Compound, Space group, Theory, Result
Mg₄CuO₅, "I4/mmm, No. 139", r²SCAN+U, "copper 3d occupation number per atom 9.2; copper 3d band centre (filled states only, Fermi level at zero) -4.57 eV; oxygen 2p occupation number per atom 5.5; oxygen 2p band centre (filled states only, Fermi level at zero) -4.27 eV"
SnCo₂La₂, "C2/c, No. 15", r2SCAN, "tin 5s occupation number per atom 1.4; tin 5s band centre (filled states only, Fermi level at zero) -7.52 eV; tin 5p occupation number per atom 3.0; tin 5p band centre (filled states only, Fermi level at zero) -2.25 eV"
In₉Fe₂Sr, "P6/mmm, No. 191", r2SCAN, "iron 3d occupation number per atom 6.9; iron 3d band centre (filled states only, Fermi level at zero) -2.25 eV; indium 5s occupation number per atom 1.2; indium 5s band centre (filled states only, Fermi level at zero) -5.44 eV; indium 5p occupation number per atom 2.1; indium 5p band centre (filled states only, Fermi level at zero) -3.31 eV"
Zn₂MgSrF₈, "Cmmm, No. 65", r2SCAN, zinc 3d occupation number per atom 10; Zn 3d-band center vs. VBM (occupied states) -2.64 eV; fluorine 2p occupation number per atom 5.8; F 2p-band center vs. VBM (occupied states) -2.03 eV
ZnSrF₄, "P2₁/c, No. 14", r2SCAN, zinc 3d occupation number per atom 10; Zn 3d-band center vs. VBM (occupied states) -2.95 eV; fluorine 2p occupation number per atom 5.8; F 2p-band center vs. VBM (occupied states) -2.28 eV
Ni₂CaTl₃F₉, "P3̄m1, No. 164", r²SCAN+U, fluorine 2p occupation number per atom 5.7; F 2p-band center vs. VBM (occupied states) -2.94 eV
Sr2PtZn3Sn4, P-4m2, r2SCAN, "tin 5p occupation number per atom 3.5; tin 5p band centre (filled states only, Fermi level at zero) -2.88 eV"
CdKGeAs₂, "P1̄, No. 2", r²SCAN+rVV10, germanium 4p occupation number per atom 2.5; arsenic 4s occupation number per atom 1.7; As 4s-band center vs. VBM (occupied states) -10.19 eV; arsenic 4p occupation number per atom 4.1; As 4p-band center vs. VBM (occupied states) -2.15 eV
LaScB₂O₆, "R3̄, No. 148", r2SCAN, lanthanum 5d occupation number per atom 1.0; La 5d-band center vs. VBM (occupied states) -2.83 eV; lanthanum 4f occupation number per atom 0.2; La 4f-band center vs. VBM (occupied states) -1.56 eV; scandium 3d occupation number per atom 1.1; Sc 3d-band center vs. VBM (occupied states) -2.89 eV
C₁₂H₈N₄S₄Zn, "C2/c, No. 15", r²SCAN+rVV10, hydrogen 1s occupation number per atom 0.7; H 1s-band center vs. VBM (occupied states) -6.35 eV; sulfur 3p occupation number per atom 4.1; S 3p-band center vs. VBM (occupied states) -2.34 eV
SrPd2As2, I4/mmm, r2SCAN, "palladium 4d occupation number per atom 9.3; palladium 4d band centre (filled states only, Fermi level at zero) -3.21 eV; arsenic 4s occupation number per atom 1.7; arsenic 4s band centre (filled states only, Fermi level at zero) -11.24 eV; arsenic 4p occupation number per atom 3.8; arsenic 4p band centre (filled states only, Fermi level at zero) -3.54 eV"
Ti₃CrTe₈, "R3̄m, No. 166", r²SCAN+rVV10, "tellurium 5p occupation number per atom 4.4; tellurium 5p band centre (filled states only, Fermi level at zero) -2.57 eV"